Formula & Symmetry & Functional & Result \\
\hline
RuSeS & P2$_1$3, #198 & r²SCAN & isochoric heat capacity (50 K) 7.2 J/(mol K); isochoric heat capacity (100 K) 30.0 J/(mol K); isochoric heat capacity (200 K) 56.7 J/(mol K); isochoric heat capacity (298 K) 65.7 J/(mol K); isochoric heat capacity (600 K) 72.3 J/(mol K); isochoric heat capacity (1000 K) 73.8 J/(mol K) \\
AgCuGa$_2$Te$_2$Se$_2$ & C2, #5 & r2SCAN+rVV10, harmonic & top of the phonon spectrum by r2SCAN 243 cm⁻¹; vibrational entropy at 298 K by r2SCAN 324.0 J/(mol K); most imaginary phonon (negative, or 0 if there is none) by r2SCAN 0 cm⁻¹; mean frequency of Te's vibrations by r2SCAN 121 cm⁻¹; mean force constant of Te by r2SCAN 137 N/m \\
Rb$_2$AuCdO & P2$_1$/m, #11 & r2SCAN+rVV10 & energy above hull 78 meV/atom; cohesive energy 2.65 eV/atom; states at Fermi level 0.20 per eV per atom; unenhanced Sommerfeld coefficient 2.30 mJ/(mol K²); density 6.08 g/cm³; formation energy with spin-orbit coupling -0.706 eV/atom \\
LaRe4GeSi & Amm2 & r²SCAN & energy above hull 0.0 meV/atom; cohesive energy 6.51 eV/atom; states at Fermi level 0.48 per eV per atom; unenhanced Sommerfeld coefficient 7.98 mJ/(mol K²); density 13.12 g/cm³; formation energy with spin-orbit coupling -0.396 eV/atom \\
CaNb$_3$Se$_6$ & P6$_3$/mcm, #193 & r²SCAN & energy above hull 0.0 meV/atom; cohesive energy 4.96 eV/atom; states at Fermi level 0.41 per eV per atom; unenhanced Sommerfeld coefficient 9.7 mJ/(mol K²); density 5.55 g/cm³ \\
Ca$_2$MgNi$_4$Ge$_3$ & P$\bar{4}$m2, #115 & r²SCAN & energy above hull 52 meV/atom; cohesive energy 4.07 eV/atom; states at Fermi level 0.61 per eV per atom; unenhanced Sommerfeld coefficient 14.4 mJ/(mol K²); density 5.59 g/cm³ \\
Na$_2$CeSnSe$_4$ & P2/m, #10 & r2SCAN+rVV10 & energy above hull 30 meV/atom; cohesive energy 3.97 eV/atom; states at Fermi level 0.93 per eV per atom; unenhanced Sommerfeld coefficient 17.52 mJ/(mol K²); density 4.94 g/cm³; formation energy with spin-orbit coupling -1.357 eV/atom \\
HfMoB$_4$ & P6/mmm, #191 & r²SCAN & lowest optical phonon at the zone centre (negative if imaginary) 145.6 cm⁻¹; mean linear thermal expansion coefficient at 300 K 7.201 10⁻⁶/K; thermal expansion coefficient across the c axis at 300 K 3.917 10⁻⁶/K; thermal expansion coefficient along the c axis at 300 K 13.77 10⁻⁶/K; mean Grüneisen parameter at 300 K 2.063; heat capacity at constant pressure at 300 K 101.70 J/(mol K) \\